formula, symmetry, functional, remark, volume [Å³/atom]
MgZn2Hg2Te5, Imm2, DFT-HSE06, -, 32.4
ordered LaI₀.₅Cl₂.₅, Pm, r2SCAN+rVV10, -, 28.1
Hf₃S₄Te₂, P3m1, r2SCAN+D3(BJ), -, 25.0
CaCdMn8As4, P2/m, DFT-PBEsol, "doubtful: the cells may be in different spin or electronic states, so their differences needn't come from the stated change", 14.9
Ba4Fe2Se4I5, I4/m, DFT-r2SCAN, -, 35.1
CaAg₄Ga intermetallic, F-43m, DFT-r2SCAN, -, 19.9
Y₂SnSbTe₃, R3m, vdW-DF-cx, -, 32.1
schafarzikite-type CoSb₂O₄, -, DFT-HSE06, -, 15.6